Computed values

[MS2] D022 VNi3: volume of the conventional unit cell (8 atoms) = 86.32 Å³, volume per atom = 10.79 Å³